Simulation summary

At the DFT (r2SCAN) level, CaV2B6 in Immm, #71 shows a unscreened plasma energy of free electrons of 3.81 eV, a least unscreened plasma energy over polarisations of 3.69 eV, a lowest plasmon of 20.13 eV, a plasmonic quality −ε1/ε2 at 633 nm of 0.06, a sunlight absorbed by an opaque piece of 45 % and a daylight through a 10 nm film of 30 %.
According to DFT (r2SCAN), La2Ir3Al in R-3m, #166 has a formation energy of -0.87 eV per atom.
At the r²SCAN+rVV10 level, NaTlBr3 in C2/c, #15 shows an electrons per atom (filled shells, Tl 6s) of 1.5, a band centre from the valence band top (filled shells, Tl 6s) of -4.35 eV, an electrons per atom (filled shells, Tl 6p) of 1.1, an electrons per atom (filled shells, Br 4p) of 5.4 and a band centre from the valence band top (filled shells, Br 4p) of -1.60 eV.
According to DFT (PBEsol), BeAg2HfTe3Se in P1, #1 has a lowest optical phonon at the zone centre (negative if imaginary) of 25.06 cm⁻¹.
According to DFT (r2SCAN), AgCd2GaS4 (010) in Pmn21, #31 (outermost layer S, subsurface Ag, from the bulk band edges) has a surface ionization energy of 6.38 eV.
At the DFT (r2SCAN) level, Rb2NaP in P63/mmc shows a hole mass (harmonic mean over directions) of 1.159 m_e, a shear modulus (Hill average) of 10.15 GPa, a Young's modulus (Hill average) of 25.27 GPa, an elastic constant C11 of 34.09 GPa and an elastic constant C12 of 11.44 GPa.
According to r²SCAN+rVV10, Cmcm LaRh(010) on Fm-3m Cs2ZrCl6(110) (remark: this method failed a lab check: work of separation) has a work of separation of 0.377 J/m².
According to hybrid DFT (HSE06), TlCrGe2Br8 in P-3 has a sizes of the largest moments within atomic spheres (Cr) of 2.90 μB.
According to r²SCAN+rVV10 with HSE06 band edges, the hexagonal WS2 (0001)/orthorhombic GeS (100) heterojunction has a valence offset (film less substrate) of -0.30 eV and a conduction offset (film less substrate) of -0.48 eV.
According to hybrid DFT (HSE06), Na3NpZr2N6 in C2/m, #12 has a calculated least direct gap of 2.05 eV, a calculated band gap with spin-orbit coupling of 1.92 eV and a calculated least direct gap with spin-orbit coupling of 2.01 eV.
At the DFT (r2SCAN) level, CeCoGa5 in P4/mmm shows a mean Bader charge (Ce) of 1.21 e, a mean Bader charge (Co) of -0.54 e and a mean Bader charge (Ga) of -0.13 e.
At the DFT (r2SCAN) level, Cu2NiSi in P4/mmm, #123 shows a wavelength (dip in reflectance) of 720 nm and a reflectance (dip in reflectance) of 54 %.
According to DFT (r2SCAN), lithium zirconium nitride in P-3m1, #164 (at T = 300 K) has a lattice thermal conductivity of 13 W/(m K), an isotopically pure lattice thermal conductivity of 14 W/(m K), a lattice thermal conductivity in 100 nm grains of 8.7 W/(m K), a lattice thermal diffusivity of 4.6 mm²/s, an isochoric heat capacity of 2.92 MJ/(m³ K) and a heat capacity weighted anharmonic linewidth percent of frequency of 2.0.
According to r²SCAN+rVV10, IrTe2S6 in C2/m has a plasma frequency of 1.64 eV, a rms Fermi velocity of 3.43 ×10⁵ m/s, a resistivity times mean free path of 65.0 ×10⁻¹⁶ Ω m², a lowest plasma frequency of 1.04 eV, a highest plasma frequency of 2.20 eV and a resistivity times mean free path along best axis of 36.0 ×10⁻¹⁶ Ω m².
At the DFT (r2SCAN) level, Ga3NAs2 in P3m1 shows a density of 5.503 g/cm³, a mean distance to the nearest neighbour of 2.210 Å, a lattice constant a of 3.760 Å, a lattice constant c of 18.39 Å and a mean distance from the Ga site to its first shell of neighbours of 2.297 Å.
At the HSEsol level, Sc3ZnAl2 in P4/mmm, #123 (+3% biaxial strain in (110), no Poisson relaxation) shows a density of states within about 0.2 eV of the Fermi level of 0.417 states/eV per atom, an energy relative to the unstrained cell of 21.37 meV/atom and a mean in-plane stress, positive in tension of 5.721 GPa.
According to r²SCAN+U with independent particles and r²SCAN+U's gap, where absorption reaches 1 per μm, Cr3Rh2O12 in Pbcn, #60 (remark: 0.34 eV above the gap) has a photon energy at which absorption reaches 1 per μm of 1.08 eV.
At the DFT (r2SCAN) level, interfacial Sb occupying the Si site in the C54-TiSi2(311)/Si(111) contact (0.43 × 10¹⁴ atoms per square centimeter) (remark: an idealized interface; this method failed its lab check) shows a shift of the electron barrier (doped less clean) of -0.03 eV.
According to DFT (r2SCAN), Ti5Nb2 in C2/c, #15 has a magnetic moment of 0.00 μB per atom.
At the r²SCAN+rVV10 level, SnTaSe4 in C2/c, #15 shows a layer spacing in the crystal of 7.83 Å and a shortest contact between layers of 3.58 Å.
According to r²SCAN with HSE06 band edges, titanium incorporated on the tantalum sublattice in Li5TaO5 in C2/m, #12 has an emission width at 300 K (electron capture at charge 0) of 0.78 eV.
According to DFT (r2SCAN), Na3NiH5 in Cmcm, #63 has a static dielectric constant of 11.5.
At the r²SCAN+rVV10 level, CaMgP2Se6 in R3 shows a distance to the next valence band of 0.08 eV.
According to DFT (r2SCAN), zinc incorporated on the aluminum site in amorphous Al0.5N0.5 (averaged over sites) (remark: the same calculation in HSE06 failed its lab check in oxides; a learned potential made the glass) has a transition level above valence band (0/-1) of 0.27 eV.
At the r²SCAN+rVV10 level, K3AuCl6 in P21/c, #14 shows a formation energy of -1.58 eV per atom.
At the r²SCAN+SOC level, Y12Co6Ga in Im-3, #204 shows an orbital moments (spins along a, Y) of -0.004 μB and an orbital moments (spins along a, Co) of 0.046 μB.
According to r²SCAN+rVV10, hexagonal NbAu2 (11-20) grown on cubic CuI (100), lattice match 2 has a shortest distance across of 2.53 Å and an interface dipole of -0.184 eV.
According to r²SCAN+rVV10, Y3In3TiTe8 in R-3m has a rms displacement along one axis at 0 K (Y) of 0.043 Å, a rms displacement along one axis at 0 K (In) of 0.050 Å, a rms displacement along one axis at 0 K (Ti) of 0.051 Å and a rms displacement along one axis at 0 K (Te) of 0.041 Å.
At the DFT (r2SCAN) level, silicon incorporated on the aluminum sublattice (next to 4 Al and 8 Ti) in Ti3TaAl4 in P4/mmm, #123 (site fraction 1/16) shows a substitution energy of -0.33 eV.
At the r²SCAN+rVV10 level, tetragonal TaAs (103) grown on monoclinic Cu2SiSe3 (010) shows a shortest distance across of 2.32 Å and an interface dipole of -0.130 eV.
According to r²SCAN+SOC, p-type conduction in delafossite PrCuO2 has a Seebeck coefficient at 600 K (doping 1e+18 per cm³) of 854 μV/K, a Seebeck coefficient at 600 K (doping 1e+19 per cm³) of 656 μV/K, a Seebeck coefficient at 600 K (doping 1e+20 per cm³) of 459 μV/K and a Seebeck coefficient at 600 K (doping 1e+21 per cm³) of 275 μV/K.
At the r²SCAN+U level, ScGa2MoO6 in C2/c, #15 shows a distance to the next valence band of its spin of 0.36 eV.